Computed values

CaTi2O5 [C2]
functional: rigid-ion Morse (force field)
Hill-averaged shear modulus GH: 61.03 GPa
Hill-averaged Young's modulus: 158.5 GPa
ν (Hill average): 0.299
longitudinal sound velocity vl (polycrystalline): 7.667 km/s
vt (polycrystal): 4.106 km/s
θD from elastic constants: 590.2 K

Sc4Ti3O12 [P-1]
functional: r²SCAN
ρ_calc: 4.20 g/cm3
cohesive energy: 6.98 eV atom⁻¹

orthorhombic strontium zirconium trioxide [Pnma], Al-for-Zr substitution (AlZr)
functional: r2SCAN with HSE06 band edges
remark: further charges may be stable
trap level Et − Ev (+2/0): 0.93 eV
trap depth Ec − Et (+2/0): 4.38 eV
trap level Et − Ev (0/-1): 1.14 eV
trap depth Ec − Et (0/-1): 4.18 eV

Mo₂S₂SeTe, 2D sheet
functional: r²SCAN
remark: doubtful
E_vac − E_CBM: 4.4 eV